Calculated properties

With r2SCAN+rVV10, we obtain for AlGaAs2(100) [zincblende (110)] on Cu2WS4(001), fit 2 a W_sep of 0.363 J/m^2, a minimum atom–atom distance between film and substrate of 2.37 angstrom and an interface dipole barrier of 0.473 eV. Calculations on TaBO4(100) on CoAsS(120) with r2SCAN+rVV10 yield a W_sep of 0.71 J/m^2, a minimum atom–atom distance between film and substrate of 1.94 angstrom and an interface dipole barrier of 0.37 eV. With r2SCAN+rVV10, we obtain for BaMg2P2(10-11) on ZnTe(100) a W_sep of 0.85 J/m^2, a minimum atom–atom distance between film and substrate of 2.36 angstrom and an interface dipole barrier of -1.44 eV. With r2SCAN+rVV10, we obtain for Ima2 Ca2Ga2O5(010) on Pna21 ZnSiN2(010) a W_sep of 2.35 J/m^2, a minimum atom–atom distance between film and substrate of 1.66 angstrom and an interface dipole barrier of -0.982 eV. Calculations on LaH2(111) on Al(110) with r2SCAN+rVV10 yield a W_sep of 1.39 J/m^2, a minimum atom–atom distance between film and substrate of 1.88 angstrom and a work function difference (LaH2 minus Al) of -1.69 eV. With r2SCAN+rVV10, we obtain for SrSe(100) on RbSmO2(0001) a W_sep of 0.159 J/m^2, a minimum atom–atom distance between film and substrate of 3.79 angstrom and an interface dipole barrier of 0.422 eV. Calculations on V3S(101) on W2C(010) with r2SCAN+rVV10 yield a W_sep of 5.24 J/m^2, a minimum atom–atom distance between film and substrate of 1.96 angstrom and a work function difference (V3S minus W2C) of -0.80 eV. With r2SCAN+rVV10, we obtain for hexagonal MoS2(0001) on PbI2(0001) [4H polytype] a W_sep of 0.230 J/m^2, a minimum atom–atom distance between film and substrate of 3.58 angstrom and an interface dipole barrier of 0.0750 eV. Calculations on SrRuO3(010) on SrSnO3(010) with r2SCAN+rVV10 (remark: this method failed a lab check: work of separation) yield a W_sep of 3.16 J/m^2. Calculations on hexagonal Si3N4(10-10) on CaH2(011) with r2SCAN+rVV10 yield a W_sep of 1.97 J/m^2, a minimum atom–atom distance between film and substrate of 1.54 angstrom and an interface dipole barrier of 2.49 eV. With r2SCAN+rVV10, we obtain for Lu(0001) on V3Ge(111) a W_sep of 3.43 J/m^2, a minimum atom–atom distance between film and substrate of 2.70 angstrom and a work function difference (Lu minus V3Ge) of -0.251 eV. With r2SCAN+rVV10, we obtain for Ia-3 In2O3(100) on P-421m AgYTe2(001) a W_sep of 1.62 J/m^2, a minimum atom–atom distance between film and substrate of 2.05 angstrom and an interface dipole barrier of 0.15 eV. Calculations on F-43m ZnTe(100) on F-43m CuI(100), fit 2 with r2SCAN+rVV10 yield a W_sep of 1.20 J/m^2, a minimum atom–atom distance between film and substrate of 2.51 angstrom and an interface dipole barrier of -0.253 eV. With r2SCAN+rVV10, we obtain for HfC(100) on α-W(110) a W_sep of 3.60 J/m^2, a minimum atom–atom distance between film and substrate of 2.21 angstrom and a work function difference (HfC minus W) of -0.801 eV. With r2SCAN+rVV10, we obtain for RbErS2(10-14) on MgS(100) a W_sep of 0.47 J/m^2, a minimum atom–atom distance between film and substrate of 2.57 angstrom and an interface dipole barrier of -0.44 eV. With r2SCAN+rVV10, we obtain for a Pt3Sn(111)/rock salt-type NbC(110) stack (remark: this method failed its lab check) a W_sep of 3.82 J/m^2, a Wad (capped at 2γ_metal) of 3.42 J/m^2 and a contact angle θ of 0 deg. With r2SCAN+rVV10, we obtain for ZnO2H2(001) on Lu2Ti2O7(100) a W_sep of 1.11 J/m^2, a minimum atom–atom distance between film and substrate of 1.99 angstrom and an interface dipole barrier of 0.52 eV. With r2SCAN+rVV10, we obtain for Y2C(0001) on NbTe2(20-1) a W_sep of 2.57 J/m^2, a minimum atom–atom distance between film and substrate of 3.05 angstrom and a work function difference (Y2C minus NbTe2) of -1.20 eV. Calculations on Fm-3m CaTe(100) on P4mm BaTiO3(100) with r2SCAN+rVV10 yield a W_sep of 0.66 J/m^2, a minimum atom–atom distance between film and substrate of 2.39 angstrom and an interface dipole barrier of 0.33 eV. Calculations on KCl(110) on MnTe(10-10) with r2SCAN+rVV10 yield a W_sep of 0.164 J/m^2, a minimum atom–atom distance between film and substrate of 3.51 angstrom and an interface dipole barrier of -0.187 eV. With r2SCAN+rVV10, we obtain for Fm-3m ZrN(100) on Pmmn Cu3Al(001) a W_sep of 2.08 J/m^2, a minimum atom–atom distance between film and substrate of 2.10 angstrom and a work function difference (ZrN minus Cu3Al) of -2.60 eV. Calculations on RuAl2(001) on BP(110) with r2SCAN+rVV10 yield a W_sep of 2.30 J/m^2, a minimum atom–atom distance between film and substrate of 2.23 angstrom and an interface dipole barrier of -0.56 eV. With r2SCAN+rVV10, we obtain for Sb2Se3(100) on Bi2In4S9(001) a W_sep of 0.476 J/m^2, a minimum atom–atom distance between film and substrate of 2.84 angstrom and an interface dipole barrier of -0.0490 eV. With r2SCAN+rVV10, we obtain for Fdd2 Ag2O3(010) on P42/nmc HfO2(001) a W_sep of 1.58 J/m^2, a minimum atom–atom distance between film and substrate of 1.99 angstrom and an interface dipole barrier of -0.48 eV.